Computed values

With DFT-LDA, we obtain for Sb2Ge2Se2S3 in P3m1 a unit-cell volume (Z = 1) of 197.6 Å³ and a volume per atom of 21.95 Å³.
With r2SCAN+U, we obtain for Ba3CeCr2O9 in C2 a conventional cell volume of 410.1 Å³ and a number of formula units Z of 2.
Calculations on VMoSi2Ge2 in Aem2 with GGA-PBEsol yield a volume of the unit cell (Z = 4) of 329.5 Å³ and a volume per atom of 13.73 Å³.
With EAM (force field), we obtain for Fe3Pt2Ni7 in Pmmm a volume of the unit cell (12 atoms) of 136.7 Å³.
With EAM (force field), we obtain for CoNi5 in P-62m a volume of the conventional unit cell (Z = 1) of 66.03 Å³.
Calculations on RbNiCl3 in P63/mmc with MACE-MPA-0+D3(BJ) (machine-learned potential) (remark: not the ground state) yield a volume of the conventional unit cell (Z = 2) of 249.2 Å³ and a volume per atom of 24.92 Å³.
Calculations on Pb4Si3C in P3m1 with PET-OMAD-S (machine-learned potential) yield a cell volume (Z = 1) of 213.9 Å³.
Calculations on GeSi4 in R-3m with GFN1-xTB (tight binding) yield a unit-cell volume (hexagonal axes) of 672.3 Å³, a number of atoms in the cell of 30 and a volume per atom of 22.41 Å³.
Calculations on ScAl7N8 in Cm with r²SCAN yield a cell volume of 347.8 Å³, a number of atoms in the cell of 32 and a volume per atom of 10.87 Å³.
With r²SCAN, we obtain for Y12Mg3Pd2 in I4/mmm a conventional cell volume (34 atoms) of 986.3 Å³.
Calculations on CuSnZn2O4 in P2/m with r²SCAN yield a unit cell volume (8 atoms) of 103.4 Å³.
With GGA-PBEsol, we obtain for Cd2SPo in I-42d a unit cell volume of 485.3 Å³, a number of formula units Z of 4 and a volume per atom of 30.33 Å³.
Calculations on KSrSb in F-43m with r²SCAN yield a volume of the conventional unit cell of 514.2 Å³ and a number of atoms in the cell of 12.
Calculations on Rb2KF6 in Pm with r²SCAN yield a unit cell volume (Z = 1) of 178.8 Å³.
With GGA-PBEsol, we obtain for Y2GeSi2 in Immm a volume of the unit cell (Z = 2) of 200.2 Å³ and a volume per atom of 20.02 Å³.
Calculations on AuPt2Zn in I-4m2 with r²SCAN yield a unit cell volume (8 atoms) of 123.5 Å³.
With r2SCAN+rVV10, we obtain for ZnGa2SiS6 in Fdd2 a conventional cell volume (80 atoms) of 1671 Å³ and a volume per atom of 20.89 Å³.
With HSE, we obtain for Y2AgSn in Amm2 a volume of the conventional unit cell of 214.0 Å³ and a number of formula units Z of 2.
With GGA-PBEsol, we obtain for sodalite-type tetracalcium trialuminate a unit-cell volume of 678.0 Å³, a number of formula units Z of 2 and a volume per atom of 14.74 Å³.
Calculations on K2SrSnI6 in C2 with r²SCAN yield a volume of the unit cell of 956.4 Å³, a number of atoms in the cell of 20 and a volume per atom of 47.82 Å³.
With GGA-PBEsol, we obtain for lithium aluminum disulfide (LiAlS2) in P-4m2 a unit-cell volume of 77.19 Å³ and a number of formula units Z of 1.
Calculations on demicheleite-(Br) (bismuth sulfobromide) with SevenNet-l3i5+D3(BJ) (machine-learned potential) yield a volume of the unit cell (12 atoms) of 322.8 Å³.
With r²SCAN, we obtain for SrLaFeMoO6 in P21/c a unit cell volume of 498.0 Å³, a number of formula units Z of 4 and a volume per atom of 12.45 Å³.
With r²SCAN, we obtain for Zr4AlIn in Pmmn a unit cell volume of 257.8 Å³ and a number of formula units Z of 2.